Calculated properties

BiTeCl (bismuth tellurochloride) (#186)
functional: r²SCAN + spin-orbit coupling
valence spin splitting: 160 meV
conduction spin splitting: 100 meV
conduction spin splitting coefficient α: 1.8 eV Å